{"formula": "C20H20AgF6N4P", "sg": "I-4, No. 82", "xc": "r2SCAN+rVV10", "calculated smallest direct gap [eV]": 2.82}
{"formula": "Mn7SF12", "sg": "P1", "xc": "r2SCAN+U+rVV10", "calculated smallest direct gap [eV]": 3.18}